- C₁₄H₁₆N₂O₈Zn in P-1, No. 2, electrons in the conduction band: r²SCAN + spin-orbit coupling Seebeck coefficient at room temperature and a carrier concentration of 1e+18 cm⁻³ -626 μV/K, Seebeck coefficient at room temperature and a carrier concentration of 1e+19 cm⁻³ -428 μV/K, Seebeck coefficient at room temperature and a carrier concentration of 1e+20 cm⁻³ -230 μV/K, Seebeck coefficient at room temperature and a carrier concentration of 1e+21 cm⁻³ -50 μV/K
- 3C-SiC in F-43m, P on Si's site next to interstitial H: HSE06 metastable (2+/+) defect level above the top of the valence band 1.84 eV, metastable (2+/+) defect level below the bottom of the conduction band 0.38 eV, metastable (+/0) defect level above the top of the valence band 0.86 eV, metastable (+/0) defect level below the bottom of the conduction band 1.37 eV
- H₆IrNaSr in F-43m, No. 216: r2SCAN frequency of the uppermost H NQR line 0.064 MHz
- zinc titanium nitride (ZnTiN₂) in I-42d, No. 122: PBEsol effective mass of electrons 0.70 mₑ
- alpha-quartz germanium dioxide, Y-vacancy pair (YGe–VO): PBE0 (remark: the host may rearrange around Y_Ge–v_O(-1); Y_Ge can rearrange into a lower defect) E_bind for Y(Ge)⁻ + Va(O)⁰ ⇌ (Y(Ge)-Va(O))⁻ (positive = bound) 0.36 eV
- paramelaconite (Cu₄O₃): r2SCAN a-axis lattice constant 5.811 Å, c 9.877 Å, crystal density 6.018 g/cm³, average nearest-neighbor distance 1.865 Å [observed: a = 5.84, c = 9.93 Å (paramelaconite, tetragonal), density = 6.04 g/cm³ (paramelaconite, tetragonal)]
- NO₂SrW in P1, No. 1: r2SCAN N(E_F) including spin-orbit coupling 0.17 per eV per atom
- Al₂CrNi₉ in P4/mmm, No. 123: r2SCAN volume scaling exponent of the magnetic moment 2.38, bulk modulus 200 GPa
- CrO₆ScTa in P4₂nm, No. 102: r²SCAN+U Curie point 37 K, T_MFA 48 K, paramagnetic Curie temperature θ_p 48 K, magnon band width 21 meV, spin stiffness D 54 meV Å², exchange stiffness parameter 0.43 pJ/m
- Br₂Cl₄IrRb₂ in I4/mmm, No. 139: r2SCAN magnon band width 167 meV
- Na₄Cr₂O₈·3H₂O in Fdd2, No. 43: r²SCAN shifted to the HSE06 gap refractive index for 589 nm light polarised parallel to the a-axis 1.84, refractive index at 589 nm for light polarized along b 1.85, RI at 589 nm (along c) 1.83
- NpP₄S₁₂(100) in I4₁/a, No. 88, top layer PS, then S, from the bulk band edges: HSE06 surface ionisation energy 7.1 eV